Calculations on Ga₂GeO₅ (Cmcm) with SevenNet-l3i5 (machine-learned potential) yield a volume of the unit cell (32 atoms) of 356.8 Å³. With DFT (r2SCAN), we obtain for the Mn-Ni compound Mn₂Ni (Pnma) a volume of the unit cell (12 atoms) of 155.2 Å³ and a volume per atom of 12.93 Å³. Calculations on BaSrPH (Amm2) with r2SCAN+rVV10 yield a volume of the unit cell (8 atoms) of 217.7 Å³ and a volume per atom of 27.21 Å³. With r2SCAN+rVV10, we obtain for 18R-tin(IV) selenide a volume of the unit cell (hexagonal axes, 27 atoms) of 710.4 Å³ and a volume per atom of 26.31 Å³. With PET-MAD-S 1.6+D3(BJ) (machine-learned potential), we obtain for ZrSSe (C2/m) a volume of the unit cell of 291.8 Å³ and a number of formula units Z of 4. Calculations on the Li-Mg-La-Pd compound LiMgLaPd₂ (I4̄m2) with r2SCAN+SOC yield a volume of the unit cell (Z = 2) of 204.3 Å³. With DFT-PBEsol, we obtain for the Pd-Pt-In compound PdPt₃In₄ (Im3̄m) a volume of the unit cell (16 atoms) of 277.7 Å³. Calculations on the Mn-Fe-Al compound MnFe₂Al (I4/mmm) with SevenNet-0 (machine-learned potential) yield a volume of the unit cell of 91.82 Å³, a number of formula units Z of 2 and a volume per atom of 11.48 Å³. With DFT-PBEsol, we obtain for the Ba-Mg-Al compound BaMgAl₃ (I4̄m2) a volume of the unit cell of 244.3 Å³ and a number of formula units Z of 2. With r2SCAN+rVV10, we obtain for Cu2MgSiTe4 (I-42m) a volume of the unit cell (Z = 2) of 438.4 Å³. With DFT-PBEsol, we obtain for the sodium bismuth sulfide Na₃BiS₄ (I4̄3m) a volume of the unit cell of 364.5 Å³ and a number of formula units Z of 2. With r2SCAN+rVV10, we obtain for HgTe (P-3m1) a volume of the unit cell of 135.4 Å³ and a number of formula units Z of 2.